Simulation summary

orthorhombic Cd3Po2S (Imm2, No. 44) by DFT-r2SCAN → unit cell volume 402.1 Å³, number of formula units Z 2, volume per atom 33.51 Å³
orthorhombic Al3InO4Cl4 (Fmm2, No. 42) by DFT (LDA) → unit-cell volume 739.1 Å³, number of atoms in the cell 48
cubic PbGeO3 (Pm-3m, No. 221) by DFT (LDA) → conventional cell volume 54.95 Å³, number of atoms in the cell 5
hexagonal Zr4SnC2Se (P-6m2, No. 187) by vdW-DF3-opt2 → unit-cell volume (Z = 1) 136.7 Å³
monoclinic La6HfSc2 (C2/m, No. 12) by DFT-PBEsol → cell volume V (Z = 2) 534.0 Å³
orthorhombic Na4PdSe3 (Immm, No. 71) by optB86b-vdW → cell volume (16 atoms) 365.4 Å³, volume per atom 22.84 Å³
trigonal Li3IrH6 (P-31m, No. 162) by DFT-r2SCAN → volume of the conventional unit cell 102.8 Å³, number of formula units Z 1
rhombohedral Dy2GeAt2 (R-3m, No. 166) by r²SCAN+rVV10 → conventional cell volume (hexagonal axes, 15 atoms) 502.4 Å³
monoclinic AlIn3Sn2S2 (C2, No. 5) by DFT-PBEsol → volume of the unit cell 462.7 Å³, number of atoms in the cell 16
monoclinic ZrPt3Si4 (Pm, No. 6) by DFT-PBEsol → unit cell volume (Z = 1) 127.4 Å³, volume per atom 15.93 Å³
cubic YPtCd2 (Fm-3m, No. 225) by DFT-r2SCAN → cell volume V (Z = 4) 320.5 Å³
orthorhombic In2AlP3 (Imm2, No. 44) by DFT-PBEsol → cell volume V 282.3 Å³, number of atoms in the cell 12
trigonal ZrTi2S2Se4 (P3m1, No. 156) by rVV10 → unit cell volume (Z = 1) 204.7 Å³
orthorhombic LuFeO3 (Pnma) by BLYP → unit cell volume 230.4 Å³, number of formula units Z 4, volume per atom 11.52 Å³
cubic MgTiIrAl (F-43m, No. 216) by DFT-PBEsol → cell volume V 237.5 Å³, number of atoms in the cell 16, volume per atom 14.85 Å³
monoclinic Au4Ag2CdSn2 (Cm, No. 8) by DFT-HSE06 → conventional cell volume (18 atoms) 358.0 Å³, volume per atom 19.89 Å³